DFT results

r2SCAN+rVV10 run on Cu2InGaTe4 (I-4) finished: unit cell volume = 453.4 Å³, number of formula units Z = 2
DFT-HSE06 run on Al2V4O9 (P-3c1) finished: unit cell volume = 286.2 Å³, number of formula units Z = 2
DFT-r2SCAN run on K3Au5In (Imma) finished: unit cell volume (Z = 4) = 934.2 Å³
optB88-vdW run on Mg3Ga (Pm-3m) finished: unit cell volume = 83.32 Å³, number of atoms in the cell = 4, volume per atom = 20.83 Å³
r2SCAN+U run on Fe3SbO4(AsO4)2 (P1) finished: unit cell volume = 217.6 Å³, number of atoms in the cell = 18
PET-MAD-S 1.6 (machine-learned potential) run on Ti2CuAl (Pmmm) finished: unit cell volume (Z = 1) = 59.47 Å³, volume per atom = 14.87 Å³
DFT (LDA) run on D022 NbAl3 (I4/mmm) finished: unit cell volume (Z = 2) = 122.9 Å³, volume per atom = 15.36 Å³
DFT-HSE06 run on Ba2Ga3Al4Si (P-4m2) finished: unit cell volume (10 atoms) = 224.7 Å³
r2SCAN+rVV10 run on Ba3Rh(CN)3 (P6_3/m) finished: unit cell volume = 426.6 Å³, number of formula units Z = 2
DFT-PBE run on gamma-Ti3O5 finished: unit cell volume = 345.3 Å³, number of formula units Z = 4
DFT (LDA) run on Ta3NbO8 (P2/m) finished: unit cell volume = 136.9 Å³, number of formula units Z = 1, volume per atom = 11.41 Å³
DFT-r2SCAN run on BaRh2Si2 (P2_1/c) finished: unit cell volume (Z = 4) = 408.8 Å³, volume per atom = 20.44 Å³